Simulation summary

GeVMoO6 in Pc
functional: r2SCAN+U
electric field gradient Vzz at Ge: 2.90 ×10²¹ V/m²
quadrupole asymmetry parameter for germanium: 0.41
magnitude of the Ge quadrupole coupling constant: 13.7 MHz
frequency of the uppermost Ge NQR line: 2.26 MHz
electric field gradient Vzz at V: 7.84 ×10²¹ V/m²
quadrupole asymmetry parameter for vanadium: 0.22

Au8Zn in Immm
functional: DFT (r2SCAN)
electric field gradient Vzz at Zn: -0.36 ×10²¹ V/m²
quadrupole asymmetry parameter for zinc: 0.27
magnitude of the Zn quadrupole coupling constant: 1.07 MHz
frequency of the uppermost Zn NQR line: 0.315 MHz

AuPO4 in I-4
functional: DFT (r2SCAN)
electric field gradient Vzz at P: 0.29 ×10²¹ V/m²
quadrupole asymmetry parameter for phosphorus: 0.00
electric field gradient Vzz at O: 13.5 ×10²¹ V/m²
quadrupole asymmetry parameter for oxygen: 0.73
magnitude of the O quadrupole coupling constant: 8.36 MHz
frequency of the uppermost O NQR line: 2.31 MHz

SrLaMg in I4mm
functional: DFT (r2SCAN)
electric field gradient Vzz at Sr: -2.45 ×10²¹ V/m²
quadrupole asymmetry parameter for strontium: 0.00
magnitude of the Sr quadrupole coupling constant: 18.1 MHz
frequency of the uppermost Sr NQR line: 3.01 MHz
electric field gradient Vzz at La: -0.92 ×10²¹ V/m²
quadrupole asymmetry parameter for lanthanum: 0.00

Ti5NbC3 in C2/m
functional: DFT (r2SCAN)
electric field gradient Vzz at Nb: 15.7 ×10²¹ V/m²
quadrupole asymmetry parameter for niobium: 0.84
magnitude of the Nb quadrupole coupling constant: 121 MHz
frequency of the uppermost Nb NQR line: 19.0 MHz

Ba2Rh2Cu in Immm
functional: DFT (r2SCAN)
electric field gradient Vzz at Ba: -7.90 ×10²¹ V/m²
quadrupole asymmetry parameter for barium: 0.44
magnitude of the Ba quadrupole coupling constant: 45.1 MHz
frequency of the uppermost Ba NQR line: 23.2 MHz
electric field gradient Vzz at Rh: -5.46 ×10²¹ V/m²
quadrupole asymmetry parameter for rhodium: 0.18

ZrTa2Mn3 in P4/mmm
functional: DFT (r2SCAN)
electric field gradient Vzz at Zr: -3.58 ×10²¹ V/m²
quadrupole asymmetry parameter for zirconium: 0.00
magnitude of the Zr quadrupole coupling constant: 15.2 MHz
frequency of the uppermost Zr NQR line: 4.56 MHz
electric field gradient Vzz at Ta: 1.86 ×10²¹ V/m²
quadrupole asymmetry parameter for tantalum: 0.00

Ag2ZnAlSe4 in I-4
functional: r2SCAN+rVV10
electric field gradient Vzz at Zn: -0.21 ×10²¹ V/m²
quadrupole asymmetry parameter for zinc: 0.00
magnitude of the Zn quadrupole coupling constant: 0.630 MHz
frequency of the uppermost Zn NQR line: 0.189 MHz
electric field gradient Vzz at Al: 0.12 ×10²¹ V/m²
quadrupole asymmetry parameter for aluminum: 0.00

Co2RhSn3 in Cmmm
functional: DFT (r2SCAN)
electric field gradient Vzz at Co: 2.17 ×10²¹ V/m²
quadrupole asymmetry parameter for cobalt: 0.95
magnitude of the Co quadrupole coupling constant: 22.1 MHz
frequency of the uppermost Co NQR line: 4.27 MHz
electric field gradient Vzz at Rh: -7.55 ×10²¹ V/m²
quadrupole asymmetry parameter for rhodium: 0.60

SrAgSi3 in I4mm
functional: DFT (r2SCAN)
electric field gradient Vzz at Sr: 1.33 ×10²¹ V/m²
quadrupole asymmetry parameter for strontium: 0.00
magnitude of the Sr quadrupole coupling constant: 9.81 MHz
frequency of the uppermost Sr NQR line: 1.64 MHz
electric field gradient Vzz at Ag: -3.73 ×10²¹ V/m²
quadrupole asymmetry parameter for silver: 0.00

NaScGeTe3 in P2_1/m
functional: r2SCAN+rVV10
electric field gradient Vzz at Na: 0.59 ×10²¹ V/m²
quadrupole asymmetry parameter for sodium: 0.01
magnitude of the Na quadrupole coupling constant: 1.47 MHz
frequency of the uppermost Na NQR line: 0.737 MHz
electric field gradient Vzz at Sc: -0.74 ×10²¹ V/m²
quadrupole asymmetry parameter for scandium: 0.03

NaBiSn2Br8 in P2/m
functional: r2SCAN+rVV10
electric field gradient Vzz at Na: 0.49 ×10²¹ V/m²
quadrupole asymmetry parameter for sodium: 0.41
magnitude of the Na quadrupole coupling constant: 1.23 MHz
frequency of the uppermost Na NQR line: 0.630 MHz
electric field gradient Vzz at Bi: 5.78 ×10²¹ V/m²
quadrupole asymmetry parameter for bismuth: 0.04